Calculated properties

| Formula | Symmetry | Method | Result |
|---|---|---|---|
| Tl3Cr2Cl7 | I4/mmm | r2SCAN+U+rVV10 | states at Fermi level with spin-orbit coupling 0.16 per eV per atom |
| Mg5HfPd4 | P4/mmm, No. 123 | r2SCAN | states at Fermi level with spin-orbit coupling 0.42 per eV per atom |
| Th8Co3IrSe4 | R-3m, No. 166 | r2SCAN+rVV10 | states at Fermi level with spin-orbit coupling 0.86 per eV per atom |
| Ni2Pd3Pt | C2/m, No. 12 | r2SCAN | states at Fermi level with spin-orbit coupling 0.83 per eV per atom |
| Hf4Zn3Ga | Pmm2 | r2SCAN | states at Fermi level with spin-orbit coupling 0.68 per eV per atom |
| Ca3Au3Ga8 | C2/m, No. 12 | r2SCAN | states at Fermi level with spin-orbit coupling 0.27 per eV per atom |
| Hf2NbAl | P4/mmm, No. 123 | r2SCAN | states at Fermi level with spin-orbit coupling 0.88 per eV per atom; cohesive energy with spin-orbit coupling 5.71 eV/atom |
| Y2Ni3Ir | R-3m, No. 166 | r2SCAN | states at Fermi level with spin-orbit coupling 1.08 per eV per atom; cohesive energy with spin-orbit coupling 5.24 eV/atom |
| Y3Sc3CuTe2 | P-62m, No. 189 | r2SCAN | states at Fermi level with spin-orbit coupling 1.06 per eV per atom |
| Zr3CoNiAuAl3 | P-6, No. 174 | r2SCAN | states at Fermi level with spin-orbit coupling 0.33 per eV per atom |
| La6RuIr2Br3 | C2/m | r2SCAN+rVV10 | states at Fermi level with spin-orbit coupling 0.36 per eV per atom |
| FeRhIr6 | P4/mmm, No. 123 | r2SCAN | states at Fermi level with spin-orbit coupling 0.87 per eV per atom; cohesive energy with spin-orbit coupling 6.08 eV/atom |